Calculated properties

At the r2SCAN+rVV10 level, KBO2 (potassium metaborate) (#167) shows a maximum M2 (longitudinal acoustic mode) of 3.84 10⁻¹⁵ s³/kg, a maximum Brillouin figure of merit n⁷p²/(ρv) of 116 10⁻⁹ m² s/kg, a dn_avg/dP of 9.56 10⁻³ per GPa and a maximum stress-optic coefficient of 6.37 per TPa.